Simulation summary

PBE+U gives monoclinic Fe2O(PO4) [C2/c] a cell volume V (Z = 4) of 372.2 Å³ and a volume per atom of 11.63 Å³.